Task: estimate the GFN1-xTB (tight binding) result for trigonal ordered W0.5Mo0.5Se1.75Te0.25 in P3m1.
Answer: bulk elastic modulus 54 GPa

Task: estimate the rigid-ion Morse (force field) result for rhombohedral GeMg2O6Ti in R3.
Answer: second-order elastic constant C44 59.89 GPa, polycrystalline Poisson's ratio ν (Hill average) 0.292, longitudinal sound velocity vl (polycrystalline) 8.190 km/s, transverse elastic wave velocity in the polycrystal 4.437 km/s and elastic-constant Debye temperature TD 678.8 K